Hg2NbSbO6 [C2]
functional: r2SCAN with independent particles and HSE06's gap, at long wavelengths
static birefringence Δn (IPA): 0.309
independent-particle refractive index in the long-wavelength limit: 2.06